Simulation summary

crystal; symmetry; functional; Cp at 300 K (PBEsol) [J/(mol K)]
NbSiSb; P4/nmm, No. 129; PBEsol, quasi-harmonic to first order, at constant pressure; 68.7
NiMnN; P4/mmm, No. 123; PBEsol, quasi-harmonic to first order, at constant pressure; 61.2